First-principles data

compound & space group & method & result \\
\hline
CsCu$_2$ZnGe & P4/nmm & r2SCAN+rVV10 & cell volume 209.0 Å³; number of formula units Z 2 \\
Cs$_4$In$_4$As$_3$P & P1 & DFT (PBEsol) & unit cell volume 407.2 Å³; number of formula units Z 1 \\
KRuInH$_6$ & P312 & DFT (r2SCAN) & conventional cell volume 116.5 Å³; number of formula units Z 1 \\
Rb$_2$SeCl$_6$ & Fm$\bar{3}$m & DFT (r2SCAN) & unit cell volume (36 atoms) 1016 Å³ \\
InGa$_2$Al$_2$P$_5$ & I$\bar{4}$m2 & DFT (PBEsol) & unit cell volume 424.8 Å³; number of formula units Z 2 \\
PbZn4SSe4 & I-4m2 & DFT (PBEsol) & unit-cell volume (Z = 2) 485.0 Å³ \\
Zn2CdTe3 & Cmc21 & SOGGA11-X & cell volume 753.9 Å³; number of atoms in the cell 24 \\
Pb2WO5 & C2/m & DFT (r2SCAN) & volume of the conventional unit cell (32 atoms) 564.8 Å³ \\
blue bronze K$_3$Mo$_{10}$O$_{30}$ & - & PBE+D3 & volume of the conventional unit cell (86 atoms) 1232 Å³; volume per atom 14.33 Å³ \\
Pd$_3$Ni & C2/c & DFT (LDA) & volume of the conventional unit cell 212.8 Å³; number of formula units Z 4 \\
Cu$_2$HgSnSeTe$_3$ & Cm & hybrid DFT (HSE06) & cell volume (16 atoms) 464.2 Å³; volume per atom 29.01 Å³ \\
Cu$_2$FeAlO$_4$ & P$\bar{3}$m1 & DFT (PBEsol) & unit cell volume (Z = 1) 78.47 Å³ \\
Rb$_2$CuAgHfTe$_4$ & C222 & hybrid DFT (HSE06) & cell volume V (18 atoms) 617.3 Å³; volume per atom 34.29 Å³ \\
Ba4BiO6 & R-3c & HSE12s+SOC & unit-cell volume (hexagonal axes) 1240 Å³; number of formula units Z 6 \\
filled skutterudite SrFe$_4$Sb$_{12}$ & - & DFT (r2SCAN) & cell volume V 785.1 Å³; number of atoms in the cell 34; volume per atom 23.09 Å³ \\
Pd$_3$AuSn$_2$ & P$\bar{3}$m1 & DFT (PBEsol) & unit cell volume 101.8 Å³; number of atoms in the cell 6 \\
zirconium nitride iodide (ZrNI) & P2$_1$/m & DFT (LDA) & cell volume V 271.0 Å³; number of atoms in the cell 12; volume per atom 22.58 Å³ \\
AlWMoNi & F$\bar{4}$3m & DFT (PBEsol) & conventional cell volume (Z = 4) 223.7 Å³ \\
Ca$_2$MgMoO$_6$ & C2/m & PET-OMat-S (machine-learned potential) & volume of the conventional unit cell (Z = 2) 238.6 Å³; volume per atom 11.93 Å³ \\
NaLi$_5$Cl$_3$Br$_3$ & P1 & hybrid DFT (HSE06) & unit cell volume (Z = 1) 290.5 Å³; volume per atom 24.21 Å³ \\
MgTiW$_3$N$_6$ & P6$_3$22 & DFT (r2SCAN) & unit cell volume 224.4 Å³; number of formula units Z 2 \\
NiAs-type titanium monoselenide & - & DFT (r2SCAN) & conventional cell volume (Z = 2) 72.24 Å³; volume per atom 18.06 Å³ \\
Ir$_3$ZnIn$_2$ & P4/mmm & DFT (r2SCAN) & unit-cell volume 93.90 Å³; number of formula units Z 1 \\
Li2Nb2Se3S & P3m1 & r2SCAN0+SOC & unit cell volume 138.2 Å³; number of atoms in the cell 8 \\